Compound & Space group & System & Theory & Remark & Result \\
\hline
monoclinic BaSb2 & P21/m, No. 11 & hole transport & r2SCAN with spin–orbit coupling & The undoped crystal's own electrons and holes change the coefficient by 10 μV/K or more up to 10²⁰ per cm³ at 300 K, up to 10²⁰ at 600 K and up to 10²⁰ at 900 K, and the second set's often at heavier doping and lower temperature too. Those values, of which some even have their sign reversed, hang on the overlap, and on giving electrons and holes the same relaxation time. r2SCAN can close a real gap. HSE06 gives these bands no gap & Seebeck coefficient at 600 K (doping 1e+18 per cm³) -26 μV/K; Seebeck coefficient at 600 K (doping 1e+19 per cm³) -22 μV/K; Seebeck coefficient at 600 K (doping 1e+20 per cm³) 21 μV/K; Seebeck coefficient at 600 K (doping 1e+21 per cm³) 29 μV/K \\
orthorhombic Al2SeO6 & Pnnm, No. 58 & electron transport & HSE06 with spin–orbit coupling & - & Seebeck coefficient at 600 K (doping 1e+18 per cm³) -562 μV/K; Seebeck coefficient at 600 K (doping 1e+19 per cm³) -367 μV/K; Seebeck coefficient at 600 K (doping 1e+20 per cm³) -195 μV/K; Seebeck coefficient at 600 K (doping 1e+21 per cm³) -117 μV/K \\
monoclinic Ge3Te2Se & C2/m, No. 12 & electron transport & r2SCAN with spin–orbit coupling & The undoped crystal's own electrons and holes change the coefficient by 10 μV/K or more up to 10¹⁸ per cm³ at 300 K, up to 10¹⁹ at 600 K and up to 10²⁰ at 900 K, and the second set's often at heavier doping and lower temperature too. Those values, of which some even have their sign reversed, hang on the gap, and on giving electrons and holes the same relaxation time. r2SCAN usually makes a gap too narrow. HSE06 gives these bands a gap of 0.31 eV & Seebeck coefficient at 600 K (doping 1e+18 per cm³) 46 μV/K; Seebeck coefficient at 600 K (doping 1e+19 per cm³) -165 μV/K; Seebeck coefficient at 600 K (doping 1e+20 per cm³) -232 μV/K; Seebeck coefficient at 600 K (doping 1e+21 per cm³) -114 μV/K \\
CuAu-ordered In0.5Ga0.5P & - & hole transport & HSE06 with spin–orbit coupling & - & Seebeck coefficient at 600 K (doping 1e+18 per cm³) 586 μV/K; Seebeck coefficient at 600 K (doping 1e+19 per cm³) 390 μV/K; Seebeck coefficient at 600 K (doping 1e+20 per cm³) 212 μV/K; Seebeck coefficient at 600 K (doping 1e+21 per cm³) 83 μV/K \\
orthorhombic CaB5O7F3 & Cmc21, No. 36 & hole transport & r2SCAN with spin–orbit coupling & - & Seebeck coefficient at 600 K (doping 1e+18 per cm³) 767 μV/K; Seebeck coefficient at 600 K (doping 1e+19 per cm³) 569 μV/K; Seebeck coefficient at 600 K (doping 1e+20 per cm³) 372 μV/K; Seebeck coefficient at 600 K (doping 1e+21 per cm³) 181 μV/K \\
Ba2InNbO6 & Fm-3m & holes & HSE06 with spin–orbit coupling & - & Seebeck coefficient at 600 K (doping 1e+18 per cm³) 828 μV/K; Seebeck coefficient at 600 K (doping 1e+19 per cm³) 630 μV/K; Seebeck coefficient at 600 K (doping 1e+20 per cm³) 432 μV/K; Seebeck coefficient at 600 K (doping 1e+21 per cm³) 238 μV/K \\
double perovskite LiLa2TaO6 & - & electron transport & r2SCAN with spin–orbit coupling & - & Seebeck coefficient at 600 K (doping 1e+18 per cm³) -750 μV/K; Seebeck coefficient at 600 K (doping 1e+19 per cm³) -552 μV/K; Seebeck coefficient at 600 K (doping 1e+20 per cm³) -354 μV/K; Seebeck coefficient at 600 K (doping 1e+21 per cm³) -164 μV/K \\
orthorhombic La2WN4 & Fddd, No. 70 & hole transport & r2SCAN with spin–orbit coupling & - & Seebeck coefficient at 600 K (doping 1e+18 per cm³) 766 μV/K; Seebeck coefficient at 600 K (doping 1e+19 per cm³) 568 μV/K; Seebeck coefficient at 600 K (doping 1e+20 per cm³) 372 μV/K; Seebeck coefficient at 600 K (doping 1e+21 per cm³) 187 μV/K \\
orthorhombic Ba4YSbO8 & Cmmm, No. 65 & hole transport & r2SCAN with spin–orbit coupling & The holes are so heavy that they may hop rather than move in bands, which the calculation assumes & Seebeck coefficient at 600 K (doping 1e+18 per cm³) 760 μV/K; Seebeck coefficient at 600 K (doping 1e+19 per cm³) 562 μV/K; Seebeck coefficient at 600 K (doping 1e+20 per cm³) 363 μV/K; Seebeck coefficient at 600 K (doping 1e+21 per cm³) 165 μV/K \\
monoclinic Ag2AuAlF6 & C2/m, No. 12 & electron transport & r2SCAN with spin–orbit coupling & - & Seebeck coefficient at 600 K (doping 1e+18 per cm³) -631 μV/K; Seebeck coefficient at 600 K (doping 1e+19 per cm³) -434 μV/K; Seebeck coefficient at 600 K (doping 1e+20 per cm³) -242 μV/K; Seebeck coefficient at 600 K (doping 1e+21 per cm³) -88 μV/K \\
monoclinic InGaAl2O6 & C2/c, No. 15 & hole transport & r2SCAN with spin–orbit coupling & - & Seebeck coefficient at 600 K (doping 1e+18 per cm³) 723 μV/K; Seebeck coefficient at 600 K (doping 1e+19 per cm³) 525 μV/K; Seebeck coefficient at 600 K (doping 1e+20 per cm³) 328 μV/K; Seebeck coefficient at 600 K (doping 1e+21 per cm³) 140 μV/K \\
cubic RbCdF3 & - & electron transport & HSE06 with spin–orbit coupling & - & Seebeck coefficient at 600 K (doping 1e+18 per cm³) -479 μV/K; Seebeck coefficient at 600 K (doping 1e+19 per cm³) -284 μV/K; Seebeck coefficient at 600 K (doping 1e+20 per cm³) -113 μV/K \\
trigonal HfCu2P2 & P-3m1, No. 164 & hole transport & r2SCAN with spin–orbit coupling & The undoped crystal's own electrons and holes change the coefficient by 10 μV/K or more up to 10²¹ per cm³ at 300 K, up to 10²¹ at 600 K and up to 10²¹ at 900 K, and the second set's often at heavier doping and lower temperature too. Those values, of which some even have their sign reversed, hang on the overlap, and on giving electrons and holes the same relaxation time. r2SCAN can close a real gap & Seebeck coefficient at 600 K (doping 1e+18 per cm³) -4 μV/K; Seebeck coefficient at 600 K (doping 1e+19 per cm³) -4 μV/K; Seebeck coefficient at 600 K (doping 1e+20 per cm³) -3 μV/K; Seebeck coefficient at 600 K (doping 1e+21 per cm³) 9 μV/K \\
monoclinic CaBeB2O5 & P21/c, No. 14 & electron transport & HSE06 with spin–orbit coupling & - & Seebeck coefficient at 600 K (doping 1e+18 per cm³) -556 μV/K; Seebeck coefficient at 600 K (doping 1e+19 per cm³) -359 μV/K; Seebeck coefficient at 600 K (doping 1e+20 per cm³) -178 μV/K; Seebeck coefficient at 600 K (doping 1e+21 per cm³) -71 μV/K \\
rhombohedral ordered Sr0.5Ca0.5S & R-3m, No. 166 & hole transport & HSE06 with spin–orbit coupling & - & Seebeck coefficient at 600 K (doping 1e+18 per cm³) 641 μV/K; Seebeck coefficient at 600 K (doping 1e+19 per cm³) 444 μV/K; Seebeck coefficient at 600 K (doping 1e+20 per cm³) 256 μV/K; Seebeck coefficient at 600 K (doping 1e+21 per cm³) 111 μV/K \\
trigonal SrMg2P2 & P-3m1, No. 164 & hole transport & r2SCAN with spin–orbit coupling & - & Seebeck coefficient at 600 K (doping 1e+18 per cm³) 664 μV/K; Seebeck coefficient at 600 K (doping 1e+19 per cm³) 466 μV/K; Seebeck coefficient at 600 K (doping 1e+20 per cm³) 274 μV/K; Seebeck coefficient at 600 K (doping 1e+21 per cm³) 108 μV/K \\